First-principles data

| crystal | symmetry | case | theory | remark | result | experimental value |
|---|---|---|---|---|---|---|
| Pb2GeO4 | I4/mmm | - | DD-RSH-CAM | - | calculated E_gap 2.90 eV | - |
| Zr on AlGaAs2(001) | - | - | r2SCAN with HSE06 band edges | this method failed a lab check: a barrier's change between two contacts on one III–V crystal; this method failed a lab check: a barrier's change between two nitrides or other such compounds on Si or Ge | Φ_Bn 0.56 eV; Φ_Bp 1.18 eV | - |
| α-Zn₃P₂ | P4₂/nmc | +1.2% [001] uniaxial strain | PBE0@PBE | - | calculated minimum direct band gap 1.824 eV | unstrained Zn3P2 (P42/nmc): band gap = 1.5 eV |
| InGeGaTe₃ | I4mm | (100) in-plane biaxial strain of -1% | r²SCAN | - | ΔE vs. the undeformed cell 1.040 meV per atom; mean in-plane normal stress in the tension-positive convention -0.643 GPa | - |
| Sc₃Ir | Pnma | - | r2SCAN, quasi-harmonic to first order | - | r²SCAN orientation-averaged coefficient of linear thermal expansion at room temperature 10.9 ppm/K; r2SCAN average linear TEC in the range 300–1000 K 12.0 ppm/K; average Grüneisen parameter at room temperature (r2SCAN) 1.43; r2SCAN thermal pressure coefficient at room temperature 2.66 MPa/K | - |
| AlVSbO6 | P42nm | - | r2SCAN+U and HSE06 | - | ω_LO,max 842 cm⁻¹ | - |
| CaB₂SiO₆ | R3̄ | (112̄0) plane strained biaxially by +2%, remaining dimensions unchanged | PBEsol | - | ΔE vs. the undeformed cell 7.788 meV per atom; mean in-plane normal stress in the tension-positive convention 6.306 GPa | - |
| Sr4Zr3TiO12 | P-1 | Zr vacancy, site 1b at 0 0 0.5 | r2SCAN with HSE06 band edges | further charges may be stable | transition level ε(0/4−) measured from the VBM 1.36 eV; transition level ε(0/4−) measured down from the CBM 2.88 eV | - |
| Y₂Pt₄InAl | P3̄m1 | - | r²SCAN | - | mean Bader basin volume V_Bader of Y 14.3 Å³; mean Bader basin volume V_Bader of Pt 25.3 Å³; mean Bader basin volume V_Bader of In 17.2 Å³; mean Bader basin volume V_Bader of Al 8.5 Å³ | - |
| ZrVMo | P3m1 | - | PET-OMAD-S (machine-learned potential) | - | c44 64.09 GPa; VRH Poisson's ratio 0.382; polycrystalline longitudinal elastic wave velocity v_l 4.998 km/s; aggregate shear-wave velocity V_S 2.182 km/s; elastic-constant Debye temperature T_D 289.2 K | - |
| SrCuBiAs | P4/nmm | - | r2SCAN+rVV10 | - | calculated E_gap 0.00 eV | - |
| HfTiPd₄ | C2/m | - | r²SCAN | - | average Bader charge of Hf 1.77 e; average Bader charge of Ti 1.52 e; average Bader charge of Pd -0.82 e | - |
| Sc3Rh5Si2 | P4/mbm | - | r²SCAN | - | average Bader charge of Sc 1.64 e; average Bader charge of Rh -1.27 e; average Bader charge of Si 0.72 e | - |
| YBi₂ScO₆ (112̄0) | R3 | O-terminated, with O, O and YBi₂Sc beneath, from the bulk band edges | HSE06 | - | surface EA 2.53 eV | - |
| Sr₂Al₂O₅ | Ima2 | - | r²SCAN | - | elastic constant C44 57.7 GPa; elastic constant C55 88.9 GPa; elastic constant C66 65.9 GPa | - |
| MgCoCrS₄ | Imma | - | WC | - | maximum local spin moment 2.824 Bohr magnetons | - |
| ScHf₂Ru₄Al | R3̄m | - | r²SCAN | - | mean Bader basin volume V_Bader of Sc 9.6 Å³; mean Bader basin volume V_Bader of Hf 12.6 Å³; mean Bader basin volume V_Bader of Ru 21.1 Å³; mean Bader basin volume V_Bader of Al 7.2 Å³ | - |
| Mg36Ir17Au | P4/mmm | - | r²SCAN | - | mass per unit volume 8.01 g/cm^3; formation energy with respect to competing phases 22 meV per atom; E_coh 3.80 eV atom⁻¹; DOS at the Fermi level 0.27 per eV per atom | - |
| ThNiAl | P6̄2m | - | r²SCAN | - | interband ε_2 at 3 eV 17; interband ε_2 at 5 eV 8.9 | - |
| KLi₂AsSe₄ | I4̄2m | F dopant on a Se site | HSE06 | - | transition level ε(+/0) measured from the VBM 0.89 eV; transition level ε(+/0) measured down from the CBM 0.90 eV; transition level ε(0/−) measured from the VBM 0.96 eV; transition level ε(0/−) measured down from the CBM 0.83 eV | - |
| eskolaite (Cr₂O₃) | - | - | r2SCAN0 | - | Cr spin moment 2.44 Bohr magnetons | ordered moment = 2.76 μB (for Cr, extrapolated to 0 K) |
| Pd4InSb12 | Im-3 | - | r2SCAN+rVV10 | - | Fermi-level density of states 0.54 per eV per atom | - |
| Fe3Pt2 | I4/mmm | - | r²SCAN | - | R(450 nm) 59 %; R(550 nm) 61 %; R(633 nm) 59 %; R(650 nm) 58 % | - |
| In₂Al₃N₅ | R3m | - | r2SCAN+D3(BJ) | without LO-TO splitting | highest-frequency Γ mode without LO–TO splitting 856 cm⁻¹ | - |